1. CsCdTe2 (P21/c): r²SCAN+rVV10 theoretical energy gap 0.00 eV